Calculated properties

Ga4SSe5 in C2/m
functional: DFT-PBEsol
formation energy per atom: -0.39 eV/atom

La2Br5Cl in Pm
functional: r2SCAN+rVV10
formation energy per atom: -2.39 eV/atom

La2AgIn3 in P3m1, under 3 GPa
functional: HISS
atomic volume: 26.5 Å³ per atom

SbSO in I4/mmm, +2% uniaxial strain along [110]
functional: DFT-HSE06
remark: doubtful
computed smallest valence-to-conduction band gap at the same k-point: 1.191 eV

NaCl-type plutonium monobismuthide
functional: r2SCAN+rVV10
magnitude of the Pu spin magnetic moment with spin-orbit coupling: 4.88 μB

ZrSnO4 in C2/c, hole transport
functional: r2SCAN with spin–orbit coupling
thermoelectric power at 600 K and a carrier density of 1e+18 cm⁻³: 800 uV/K
thermoelectric power at 600 K and a carrier density of 1e+19 cm⁻³: 602 uV/K
thermoelectric power at 600 K and a carrier density of 1e+20 cm⁻³: 406 uV/K
thermoelectric power at 600 K and a carrier density of 1e+21 cm⁻³: 229 uV/K

Am3Si2B6O16 in P-1
functional: DFT-r2SCAN
magnitude of the Am spin magnetic moment with spin-orbit coupling: 6.19 μB
net spin moment with SOC: 20.60 μB per formula unit

NiPdSn in P21/m
functional: DFT-r2SCAN
avg. Bader vol. (Ni): 12.3 Å³
avg. Bader vol. (Pd): 17.8 Å³
avg. Bader vol. (Sn): 16.7 Å³

WCoPt2 in P4/mmm
functional: AM05+SOC
remark: not the ground state
net magnetic moment μ: 0.07 Bohr magnetons per atom

SrMn2F6 in P-31m
functional: r2SCAN+U+rVV10
volumetric mass density: 3.82 g/cm³
E_hull (compound itself excluded from the hull): 46 meV atom⁻¹

Ba3Ru2IrO9 in R-3m
functional: DFT-r2SCAN
formation energy per atom: -1.99 eV/atom

AgSc5S8 in F-43m
functional: DFT-HSE06
high-frequency dielectric constant: 5.98
refr. index: 2.45
optical anisotropy Δn: 0.000
below-bandgap Fresnel reflectance: 0.176
αe: 46.0 Å³ per formula unit